Simulation summary

Within r2SCAN+rVV10, NbRhNi$_2$ (P4/mmm, No. 123) is found to have a volume of the conventional unit cell of 51.17 Å³ and a number of formula units Z of 1.

TiW$_2$ (Fmmm, No. 69) was studied in PBEsol, where its volume of the unit cell equals 188.1 Å³ and its number of atoms in the cell equals 12.

LaNi$_2$Ga$_2$ (I4/mmm, No. 139) was studied in HSE06, where its volume of the unit cell equals 177.2 Å³ and its number of atoms in the cell equals 10.

Rb2Tl2S3 (C2/m) was studied in r2SCAN+rVV10, where its unit-cell volume (Z = 2) equals 478.5 Å³.

Cu$_3$AsSe$_2$S$_2$ (C2, No. 5) was studied in r2SCAN, where its conventional cell volume equals 314.7 Å³ and its number of atoms in the cell equals 16.

Within r2SCAN, NaGaSeTe (P4mm, No. 99) is found to have a cell volume V (Z = 1) of 98.48 Å³.

Within MACE-MPA-0+D3(BJ) (machine-learned potential), LaLu$_5$Al$_2$O$_{12}$ (Cm, No. 8) is found to have a unit cell volume (40 atoms) of 507.8 Å³.

Within r2SCAN, AuSn$_4$Sb (R$\bar{3}$m, No. 166) is found to have a unit cell volume (hexagonal axes, 18 atoms) of 505.7 Å³.

B1 cerium(III) nitride was studied in r2SCANh, where its unit cell volume equals 136.7 Å³, its number of formula units Z equals 4 and its volume per atom equals 17.09 Å³.

Within AM05, WRh$_4$ (I4/m, No. 87) is found to have a unit-cell volume of 137.0 Å³ and a number of formula units Z of 2.

Ru$_4$Zn$_2$AlGe (P4/mmm, No. 123) was studied in r2SCAN, where its unit cell volume (Z = 1) equals 106.6 Å³.

Co3Ni (Pmmn) was studied in PBEsol, where its volume of the conventional unit cell (8 atoms) equals 82.98 Å³.

Within rev-vdW-DF2, lutetium oxide bromide (Pmmn, No. 59) is found to have a unit cell volume (6 atoms) of 137.0 Å³.

TaCo$_5$ (C2/m, No. 12) was studied in PET-OMat-S (machine-learned potential), where its unit cell volume (Z = 2) equals 141.4 Å³.

W4S5Se3 (P3m1) was studied in GFN1-xTB (tight binding), where its unit cell volume (12 atoms) equals 211.6 Å³.

Within r2SCAN, Na$_2$Cd$_{15}$Si$_8$O$_{32}$ (P$\bar{1}$, No. 2) is found to have a conventional cell volume (57 atoms) of 750.1 Å³ and a volume per atom of 13.16 Å³.

Within r2SCAN, zinc metasilicate (C2/m, No. 12) is found to have a volume of the unit cell (20 atoms) of 188.8 Å³ and a volume per atom of 9.438 Å³.

Within r2SCAN, UNi$_2$P$_2$ (I4/mmm, No. 139) (remark: doubtful) is found to have a unit-cell volume of 142.8 Å³, a number of atoms in the cell of 10 and a volume per atom of 14.28 Å³.

CaZn2P2 (P-3m1) was studied in r2SCAN, where its volume of the conventional unit cell (Z = 1) equals 95.00 Å³.

La$_6$LuSe$_8$ (Fm$\bar{3}$m, No. 225) was studied in r2SCAN, where its unit cell volume (Z = 4) equals 1785 Å³.

MnPt$_5$As (P4/mmm, No. 123) was studied in SevenNet-l3i5 (machine-learned potential), where its unit-cell volume equals 113.6 Å³ and its number of atoms in the cell equals 7.

Within r2SCAN, BaPdZnP$_2$ (I$\bar{4}$m2, No. 119) is found to have a conventional cell volume of 207.3 Å³, a number of atoms in the cell of 10 and a volume per atom of 20.73 Å³.

Zr$_2$SnTiTe$_8$ (C2/m, No. 12) was studied in r2SCAN+D3(BJ), where its volume of the conventional unit cell equals 755.9 Å³ and its number of atoms in the cell equals 24.

Within r2SCAN+rVV10, zinc pertechnetate (P$\bar{3}$m1, No. 164) is found to have a cell volume of 166.7 Å³ and a number of atoms in the cell of 11.